First-principles data

1. rhombohedral Re2Tc (R-3m): r²SCAN net magnetic moment 0.0 μB per atom
2. Tl4Ta2S11 (P-1): revPBE+D3 (remark: D3 may have made this false; it relaxed far from the starting structure) formation energy -0.6 eV per atom
3. Mg2B2O5 (P-1), Si on B's site, site 2i at 0.2 0.68 0.36, in the growth that favours it most: r2SCAN with HSE06 band edges formation energy with Fermi level at valence band top (charge +1) -2.34 eV, formation energy with Fermi level at valence band top (charge 0) 2.60 eV, formation energy with Fermi level at valence band top (charge -1) 6.61 eV
4. RbPuTeCl2 (Cmcm): r2SCAN+rVV10 net magnetic moment 1.0 μB per atom
5. tetragonal Co2Pd2Fe3 (I4mm): r²SCAN theoretical band gap 0.0 eV
6. amorphous (TiO2)0.48(ZrO2)0.29(SiO2)0.23: r2SCAN+rVV10 (remark: a learned potential made the glass) harmonic heat capacity (100 K) 0.223 J/(g K), harmonic heat capacity (150 K) 0.353 J/(g K), harmonic heat capacity (200 K) 0.456 J/(g K), harmonic heat capacity (250 K) 0.536 J/(g K), harmonic heat capacity (300 K) 0.598 J/(g K), harmonic heat capacity (400 K) 0.681 J/(g K)
7. Sr3Ga3SbSi2O14 (P321), N on O's site, site 6g at 0.09 0.22 0.77: r2SCAN with HSE06 band edges unpaired electrons (charge +2) 1, unpaired electrons (charge +1) 0.00, unpaired electrons (charge 0) 1, unpaired electrons (charge -1) 0.00
8. GaNbO4 (P21212): r²SCAN lowest optical phonon at the zone centre (negative if imaginary) 92.93 cm⁻¹, mean lattice thermal conductivity at 300 K 2.447 W/(m K), mean lattice thermal conductivity at 300 K with a single isotope of each element 2.449 W/(m K)
9. MoPd3 (R-3m), +2.25% shear strain between [1-100] and [11-20]: PBEsol lowest optical phonon at the zone centre (negative if imaginary) 72.93 cm⁻¹
10. Ag2SO3 (P21/c), (001) surface, ending in O over Ag, from the bulk band edges: r²SCAN surface electron affinity 3.6 eV
11. rhombohedral SnGe7 (R3): r²SCAN density of states within about 0.2 eV of the Fermi level 0.203 states/eV per atom
12. CdMg2S2Se (Cmc21): r²SCAN (remark: without LO-TO splitting) highest zone-center phonon frequency 345 cm⁻¹
13. monoclinic Ca5Au2 (C2/c): MACE-MPA-0 (machine-learned potential) formation energy -0.6 eV per atom
14. wurtzite zinc monoselenide, -0.5% uniaxial strain along [11-20]: PBEsol+U static dielectric constant 10 [observed: unstrained ZnSe (F-43m): static permittivity = 9.2 (300 K)]
15. ErSi on a Si(111) substrate, with segregated B: r2SCAN with HSE06 band edges (remark: this method failed its lab check; 4f levels left out) electron barrier 0.49 eV, hole barrier 0.63 eV
16. orthorhombic YIrGa4 (Cmcm): r²SCAN formation energy -0.6 eV per atom
17. tetragonal GdPuMn2As2O2 (P4mm): r²SCAN interband ε2 (3 eV) 9.3, interband ε2 (5 eV) 6.8
18. rhombohedral lithium hexafluoroarsenate(V) (R-3), As antisite on the Li site (As_Li), in the growth that favours it most: r2SCAN with HSE06 band edges (remark: further charges may be stable) formation energy with Fermi level in mid gap 2.70 eV
19. RbLuO2 (R-3m): r²SCAN bulk over shear modulus 1.63, longitudinal sound speed 4.79 km/s, transverse sound speed 2.78 km/s, mean sound speed 3.08 km/s, Debye temperature 362 K, minimum lattice thermal conductivity 0.90 W/(m K)
20. tetragonal Ag4TiTe4 (I-42m): r2SCAN+rVV10 and r2SCAN mean longitudinal polar phonon 18 meV
21. rhombohedral tristrontium dibismuthide (R-3): PET-MAD-S 1.6 (machine-learned potential) volume 41 Å³ per atom
22. tetragonal HfRhNiZn (I-4m2): r²SCAN resistivity from phonons at 300 K (in the basal plane) 39.67 μΩ cm, resistivity from phonons at 300 K (along c) 4.993 μΩ cm, electron-phonon coupling constant λ 0.226, electrons' mean free path at 300 K 11.47 nm
23. aluminium nitride, Ge-Be pair (Ge_Al–Be_Al): r²SCAN metastable transition level above valence band (-1/-2) 4.13 eV
24. Ba3AlSb3 (Cmce): r2SCAN+rVV10 rms displacement along one axis at 0 K (Ba) 0.043 Å, rms displacement along one axis at 0 K (Al) 0.054 Å, rms displacement along one axis at 0 K (Sb) 0.042 Å